Computed values

Q: What does r²SCAN give for Cu2InBS4 (space group I-4)?
A: The stiffness coefficient c11 is 126 GPa, the stiffness coefficient c12 is 69.1 GPa, the stiffness coefficient c13 is 77.1 GPa, the stiffness coefficient c33 is 133 GPa, the stiffness coefficient c44 is 51.0 GPa and the stiffness coefficient c66 is 49.0 GPa.

Q: What does HSE06 give for the (101) surface of CdZn2Te3 (space group Cc) (ending in Te over CdZn2Te, from the bulk band edges)?
A: The surface electron affinity is 3.64 eV.

Q: What does r²SCAN give for Mn2Au3Zn (space group Cmmm)?
A: The PDOS(EF) of manganese 3d orbitals per eV per atom of Mn is 0.31, the PDOS(EF) of gold 5d orbitals per eV per atom of Au is 0.060 and the PDOS(EF) of zinc 3d orbitals per eV per atom of Zn is 0.005.

Q: What does r²SCAN give for Hf3Ni2RhAl3 (space group P-62m)?
A: The absorptive part of the interband relative permittivity at 0.5 eV is 40, the absorptive part of the interband relative permittivity at 0.75 eV is 33, the absorptive part of the interband relative permittivity at 1 eV is 19, the absorptive part of the interband relative permittivity at 1.25 eV is 18, the absorptive part of the interband relative permittivity at 1.5 eV is 20 and the absorptive part of the interband relative permittivity at 2 eV is 30.

Q: What does r²SCAN give for SiGe (space group Fmmm) (at 3 GPa)?
A: The calculated band gap is 0.19 eV.
As measured, Si0.5Ge0.5 (alloy, amorphous) has an optical gap of 1.43 eV (film, hydrogenated a-Si,Ge:H, about 50 at.% Ge, magnetron sputtered, Tauc plot).

Task: estimate the r²SCAN result for SrRhF6 (space group P-1).
Answer: atomic volume 12.7 Å3/atom

Q: What does r²SCAN give for La2AgAu3 (space group Imm2)?
A: The PDOS(EF) of lanthanum 5d orbitals per eV per atom of La is 0.77, the PDOS(EF) of lanthanum 4f orbitals per eV per atom of La is 0.11, the PDOS(EF) of silver 4d orbitals per eV per atom of Ag is 0.033 and the PDOS(EF) of gold 5d orbitals per eV per atom of Au is 0.049.

Q: What does r2SCAN+rVV10 give for Rb2Cu2PaTe4 (space group C2/m)?
A: The electron effective mass for density of states calculations is 1.3 m_e, the Nc at room temperature is 3.9e+19 cm⁻³, the ΔE to next CB (same spin) is 0.29 eV, the density of states effective mass of holes is 20 m_e, the valence-band effective DOS at room temperature is 2.3e+21 cm⁻³ and the ΔE to next VB (same spin) is 0.20 eV.

Q: What does r2SCAN+rVV10 with HSE06 band edges give for m-LaVO4 (001)/monoclinic PbTi3O7 (001)?
A: The valence band lineup (LaVO4 measured from PbTi3O7) is -2.12 eV and the conduction band lineup (LaVO4 measured from PbTi3O7) is -0.29 eV.

Task: estimate the r²SCAN result for Mg2InCr3S8 (space group R-3m) (at 600 K).
Answer: a-axis lattice thermal conductivity 5.5 W m⁻¹ K⁻¹, lattice thermal conductivity along the b axis 5.5 W m⁻¹ K⁻¹ and κph ∥ c 5.7 W m⁻¹ K⁻¹

Q: What does r²SCAN give for TaCoGe (space group P4/nmm) (on the lattice of ZrCoGe)?
A: The lowest q = 0 optical phonon frequency ν_opt (minus sign if imaginary) is 74.03 cm⁻¹.

Q: What does r²SCAN give for Pd2Te (space group Pnma) (remark: with spin-orbit coupling)?
A: The signed distance to the hull of all other phases (positive above) is 33 meV atom⁻¹.

Q: What does r²SCAN give for PbFCl-type europium fluorobromide?
A: The energy above the convex hull is 0.0 meV atom⁻¹, the cohesive energy Ec is 4.75 eV/atom and the volumetric mass density is 6.45 g/cm^3.

Task: estimate the r²SCAN result for LaRu2AsN (space group Cmcm).
Answer: PDOS(EF) of lanthanum 5d orbitals per eV per atom of La 0.24, PDOS(EF) of lanthanum 4f orbitals per eV per atom of La 0.13, PDOS(EF) of ruthenium 4d orbitals per eV per atom of Ru 0.74, PDOS(EF) of arsenic 4s orbitals per eV per atom of As 0.034, PDOS(EF) of arsenic 4p orbitals per eV per atom of As 0.13 and PDOS(EF) of nitrogen 2p orbitals per eV per atom of N 0.26

Q: What does r²SCAN give for BaCaPtO3 (space group C2/m)?
A: The hole effective mass along the b axis is 0.82 m_e, the hole effective mass along [001] is 5.8 m_e and the mh* normal to the bc plane is 17 m_e.

Q: What does mBEEF give for Ta4OsFe3 (space group P4/mmm) (remark: doubtful: it includes the strain energy of another functional's geometry)?
A: The formation energy is -0.23 eV/atom.